With AFQMC on cohesion (against r2SCAN), we obtain for perovskite KZnF3 a change in cohesive energy on going from DFT to auxiliary-field QMC of -0.02 eV/atom.

Calculations on CaSnO3 (R-3) with AFQMC on cohesion (against r2SCAN) yield a change in cohesive energy on going from DFT to auxiliary-field QMC of -0.05 eV/atom.

Calculations on NaBiSe2 (R-3m) with AFQMC on cohesion (against r2SCAN+rVV10) yield a change in cohesive energy on going from DFT to auxiliary-field QMC of -0.09 eV/atom.